Compound & Symmetry & Functional & Total DOS at the Fermi energy calculated with SOC [per eV per atom] \\
\hline
cubic Sr2ZrIrO6 & Fm-3m, #225 & r²SCAN & 0.34 \\
tetragonal ordered LaPt2In0.5Ga1.5 & P-4m2, #115 & r²SCAN & 0.65 \\
orthorhombic Pd8ZnSb2 & Immm, #71 & r²SCAN & 0.28 \\
hexagonal Nb4C2BiS & P-6m2, #187 & r²SCAN & 0.46 \\
BaPt2Cu & R-3m & r²SCAN & 0.55 \\
tetragonal ordered SrPt2In0.5Ga1.5 & P-4m2, #115 & r²SCAN & 0.44 \\
orthorhombic Mg5AuIn2 & Pbam, #55 & r²SCAN & 0.35 \\
Sr2Pd5Sn4 & Fmmm & r²SCAN & 0.57 \\